Simulation summary

orthorhombic Ag1 Al3 Cu1 Ni3 (Pmm2, #25)
functional: PBEsol
cell volume: 101.5 Å³
number of atoms in the cell: 8
volume per atom: 12.69 Å³

Hf2SnSe4Te2 (P3m1)
functional: rVV10
cell volume: 255.3 Å³
number of formula units Z: 1